Q: What does DFT-r2SCAN give for Cu<sub>2</sub>HgSiTeS<sub>3</sub> [#8]?
A: The conventional cell volume (Z = 2) is 340.2 Å³ and the volume per atom is 21.26 Å³.

Q: What does DFT-HSE06 give for GdC<sub>2</sub> (gadolinium dicarbide) [#139]?
A: The unit cell volume (6 atoms) is 86.88 Å³.

Task: estimate the DFT-PBEsol result for Pb<sub>3</sub>Zn<sub>2</sub>Te<sub>5</sub> [#166].
Answer: unit cell volume (hexagonal axes) 859.4 Å³, number of atoms in the cell 30 and volume per atom 28.65 Å³

Q: What does SCAN give for Sb<sub>4</sub>GaN<sub>4</sub>As [#119]?
A: The unit cell volume (20 atoms) is 364.0 Å³.

Task: estimate the DFT-r2SCAN result for MgLaNi2Sb2 [P-3m1].
Answer: unit cell volume (Z = 1) 121.3 Å³

Q: What does DFT-r2SCAN give for KNa<sub>7</sub> [#225]?
A: The unit cell volume is 1343 Å³ and the number of formula units Z is 4.

Task: estimate the DFT-r2SCAN result for NaTaO<sub>3</sub> (sodium tantalate) [#148].
Answer: conventional cell volume (hexagonal axes, 30 atoms) 384.0 Å³ and volume per atom 12.80 Å³

Task: estimate the DFT-r2SCAN result for Mn2Co3RuSn2 [Fmmm].
Answer: cell volume V (Z = 4) 445.0 Å³

Q: What does r²SCAN+rVV10 give for (N<sub>2</sub>O)(PF<sub>5</sub>)<sub>7</sub> [#156]?
A: The volume of the conventional unit cell (45 atoms) is 592.2 Å³ and the volume per atom is 13.16 Å³.

Q: What does rev-vdW-DF2 give for SnSe [P63/mmc]?
A: The cell volume (4 atoms) is 110.7 Å³ and the volume per atom is 27.68 Å³.

Task: estimate the DFT (LDA) result for WS<sub>3</sub> (tungsten trisulfide) [#74].
Answer: unit cell volume (Z = 4) 291.1 Å³

Task: estimate the DFT-PBEsol result for GeSi<sub>3</sub> [#31].
Answer: volume of the conventional unit cell 165.1 Å³ and number of formula units Z 2

Q: What does MACE-MPA-0 (machine-learned potential) give for InS (indium monosulfide) [#140]?
A: The unit cell volume (16 atoms) is 432.0 Å³.

Task: estimate the DFT-PBEsol result for Ca<sub>5</sub>As<sub>3</sub>H [#193].
Answer: cell volume (Z = 2) 398.6 Å³

Task: estimate the r²SCAN+rVV10 result for thenardite-type cadmium orthosilicate.
Answer: unit-cell volume (Z = 8) 692.7 Å³

Task: estimate the DFT-r2SCAN result for GaP (gallium phosphide) [#107].
Answer: unit cell volume (4 atoms) 71.78 Å³

Task: estimate the DFT-r2SCAN result for Li<sub>4</sub>P [#141].
Answer: unit cell volume 409.4 Å³ and number of formula units Z 4

Task: estimate the DFT-PBEsol result for CdHgSeTe [#156].
Answer: cell volume (4 atoms) 126.0 Å³

Q: What does DFT-PBEsol give for KInS2 [R-3m]?
A: The unit cell volume (hexagonal axes, Z = 3) is 282.3 Å³.

Task: estimate the optPBE-vdW result for BaPt<sub>2</sub>Si [#59].
Answer: cell volume V (Z = 2) 187.7 Å³

Task: estimate the DFT-r2SCAN result for Ba2SrCdTe4 [P2/m].
Answer: unit cell volume 306.9 Å³ and number of formula units Z 1

Q: What does DFT-r2SCAN give for Ti3Zn2Ga [Cmmm]?
A: The conventional cell volume is 185.5 Å³ and the number of atoms in the cell is 12.

Q: What does DFT-r2SCAN give for La2InGe [P21/m]?
A: The unit-cell volume (Z = 2) is 240.3 Å³.

Task: estimate the DFT-PBE result for HfSiO4 [F-43m] (remark: doubtful).
Answer: conventional cell volume (24 atoms) 564.3 Å³ and volume per atom 23.51 Å³